Calculated properties

Hg2Cd2ZnTe5 (space group I-4m2)
functional: hybrid DFT (HSE06)
calculated energy band gap: 0.88 eV

ZnAl₂Se₃S (space group P1, #1), hole transport
functional: r²SCAN + spin-orbit coupling
Seebeck coefficient at 600 K and a carrier concentration of 1e+18 cm⁻³: 749 uV/K
Seebeck coefficient at 600 K and a carrier concentration of 1e+19 cm⁻³: 551 uV/K
Seebeck coefficient at 600 K and a carrier concentration of 1e+20 cm⁻³: 355 uV/K
Seebeck coefficient at 600 K and a carrier concentration of 1e+21 cm⁻³: 169 uV/K

Ca₃Pd₄Si₂ (space group C2/m, #12)
functional: DFT (r2SCAN)
ΔHf: -0.76 eV per atom

BaHfZn4 (space group P6/mmm)
functional: DFT (r2SCAN)
ε2^inter(0.5 eV): 44
ε2^inter(0.75 eV): 25
ε2^inter(1 eV): 18
ε2^inter(1.25 eV): 18
ε2^inter(1.5 eV): 17
ε2^inter(2 eV): 18